Simulation summary

At the r²SCAN level, Ba2Ru2Cu4P5 (P4/mmm) shows an elastic shear modulus of 45 GPa and a Young's modulus (Y) of 116 GPa.
At the r²SCAN level, tetragonal Ti₄RhZn (P4/mmm, #123) shows a volume of 15.7 Å³/atom.
According to r²SCAN, SnTaV3O12 (R3c) (remark: signs depend on the cell's orientation) has an e15 coefficient of 0.49 C/m2, an e22 coefficient of 0.27 C/m2, an e31 coefficient of 0.29 C/m2 and an e33 coefficient of 0.15 C/m2.
According to r²SCAN, tetragonal Zr₂VGe₂ (P4/mbm, #127) has a calculated band gap of 0.00 eV.
According to GGA-PBEsol, a neutral Cu monovacancy in cubic CaCu₄In (F-43m, #216) (supercell of 24 atoms) has a near-Fermi-level density of states (DOS, window half-width ≈ 0.4 eV) of 0.451 states/eV per atom.
According to r²SCAN, Ti4ZnAlC2 (P-6m2) has a reflectivity for light of wavelength 450 nm of 46 %, a reflectivity for light of wavelength 550 nm of 41 %, a reflectivity for light of wavelength 633 nm of 41 % and a reflectivity for light of wavelength 650 nm of 41 %.
According to r²SCAN, tetragonal Cd₅OTe₄ (I-4m2, #119) has a unit-cell parameter a of 4.488 angstrom, a length of lattice vector c of 29.94 angstrom, a mass density of 5.993 g/cm3, an avg. NN distance rNN of 2.672 angstrom, a shortest bond length from Cd to its first coordination sphere of 2.330 angstrom and a d_max from Cd to its first coordination shell of 2.821 angstrom.
According to r²SCAN, tetragonal Fe₂MnGa (I4/mmm, #139) has a main component Vzz of the EFG tensor at Fe of -1.61 ×10²¹ V/m², a η of the EFG at Fe of 0.49, a main component Vzz of the EFG tensor at Mn of -3.09 ×10²¹ V/m², a η of the EFG at Mn of 0.00, an abs(CQ) for Mn of 24.6 MHz and a maximum manganese nuclear quadrupole resonance (NQR) frequency of 7.39 MHz.
According to r2SCAN + spin-orbit coupling, AgBiIn4S8 (R3m) (remark: The undoped crystal's own electrons and holes change the coefficient by 10 μV/K or more up to 10¹⁸ per cm³ at 300 K, up to 10¹⁹ at 600 K and up to 10²⁰ at 900 K, and the second set's often at heavier doping and lower temperature too. Those values, of which some even have their sign reversed, hang on the gap, and on giving electrons and holes the same relaxation time. r2SCAN usually makes a gap too narrow. HSE06 gives these bands a gap of 0.66 eV) has a ratio of electrical conductivity to relaxation time at 300 K without doping of 0.0069 ×10¹⁸ per Ω m s, a ratio of electrical conductivity to relaxation time at 600 K without doping of 0.39 ×10¹⁸ per Ω m s and a ratio of electrical conductivity to relaxation time at 900 K without doping of 1.7 ×10¹⁸ per Ω m s.
At the r²SCAN level, tetragonal CrMn₅Fe₂ (I4/mmm, #139) shows a Cr local moment of -3.18 μ_B and a Fe local moment of 2.48 μ_B.
According to r2SCAN+rVV10, rhombohedral CH₃NH₃F (R3m, #160) has a C RMS displacement per axis at 298 K of 0.212 angstrom, a H RMS displacement per axis at 298 K of 0.250 angstrom, a N RMS displacement per axis at 298 K of 0.169 angstrom and a F RMS displacement per axis at 298 K of 0.182 angstrom.
At the MACE-MPA-0 (machine-learned potential) level, a neutral Ba monovacancy (4-fold site) in triclinic Ba₅Mg₄In₄ (P-1, #2) (pure-element reservoirs, 26-atom supercell) shows an E_f of 0.61 eV.